LiZn(CO3)(OH) (No. 31), V_O, site 2a at 0 0.53 0.94, in the growth that favours it most | r2SCAN with HSE06 band edges (remark: further charges may be stable) | defect formation energy with E_F halfway between the VBM and CBM: 1.96 eV
CsAs4O6I (No. 191), at 300 K | r2SCAN+rVV10 | median heat-carrier speed in the least thermally conductive direction: 1.4 km s⁻¹ | τ_median of heat carriers along the axis of smallest κ: 15 ps
Cd4MnTe5 (No. 82), temperature: 300, grain: 50, mass of: Mn, mass: 112.4 | Boltzmann equation in r2SCAN, with Mn's mass set to 112.4 (remark: without scattering by spins) | r2SCAN lattice thermal conductivity κ_lat in the b direction at 300 K from the Boltzmann transport equation with one element's mass altered: 5.38 W m-1 K-1 | lattice thermal conductivity along the c axis at 300 K (BTE, r2SCAN, one element's mass modified): 5.02 W m-1 K-1 | direction-averaged κ_L (50 nm grains, 300 K, r²SCAN phonon BTE, one element's mass changed): 1.69 W m-1 K-1
Zr6Sn2P (No. 189) | r2SCAN | interband ε_2 at 3 eV: 16 | interband ε_2 at 5 eV: 7.5